First-principles data

Compound; Symmetry; Theory; Constant-pressure heat capacity C_p at 300 K calculated with r2SCAN+U [J/(mol K)]; experimental value
wolframite-type MnMoO4; P2/c; r²SCAN+U, quasi-harmonic to first order, at constant pressure, with the electrons' part, if any; 114.0; MnMoO4 (C2/m): heat capacity 124.1 J/(mol K) (298 K)